DFT results

| compound | space group | functional | result |
|---|---|---|---|
| Ba3La2Te6Y | C2/m, No. 12 | r²SCAN+rVV10 | elastic modulus c44 40.4 GPa; elastic modulus c55 40.2 GPa; elastic modulus c66 26.8 GPa; elastic modulus c15 -18.8 GPa; elastic modulus c25 18.9 GPa; elastic modulus c35 0.0 GPa |
| AlBa2Ge2 | Ibam, No. 72 | DFT (r2SCAN) | elastic modulus c11 56.3 GPa; elastic modulus c12 22.7 GPa; elastic modulus c13 19.8 GPa; elastic modulus c22 58.7 GPa; elastic modulus c23 16.9 GPa; elastic modulus c33 75.6 GPa |